DFT results

Q: What does r2SCAN+rVV10 give for KTlLa2Se4 (space group P2/m)?
A: The net moment is 0.00 μB per atom.